Calculated properties

crystal & symmetry & theory & result \\
\hline
In6Sb3SeTe2 & C2/m, no. 12 & HSE & volume of the unit cell (24 atoms) 670.9 Å³ \\
LiPd4In & F-43m & GGA-PBEsol & unit cell volume (24 atoms) 396.8 Å³ \\
AgGaHg2SSe3 & Cm, no. 8 & PET-OMat-S+D3(BJ) (machine-learned potential) & cell volume 417.0 Å³; number of formula units Z 2 \\
B4Os3Sc & Pmmn, no. 59 & r²SCAN & conventional cell volume 170.6 Å³; number of formula units Z 2 \\